Computed values

| compound | symmetry | system | theory | result |
|---|---|---|---|---|
| BiZnPd₅ | P4/mmm | +3% (001) biaxial strain | DFT (r2SCAN) | reflectance at 589 nm 64.75 %; refractive index at 589 nm 2.476; extinction coefficient at 589 nm 4.002; refractive index at 193 nm 1.245; extinction coefficient at 193 nm 1.563 |
| PtHfSr₂O₆ | Fm3̄m | at 5 GPa | HSE06+BSE | reflectance at 589 nm 15.15 %; refractive index at 589 nm 2.275 |